compound	symmetry	method	elastic tensor component C11 [GPa]	elastic tensor component C12 [GPa]	elastic tensor component C13 [GPa]	elastic tensor component C33 [GPa]	elastic tensor component C44 [GPa]	elastic tensor component C14 [GPa]
rhombohedral Ti4NbS8	R-3m, rhombohedral	r2SCAN meta-GGA	172	46.0	49.8	137	58.4	-14.6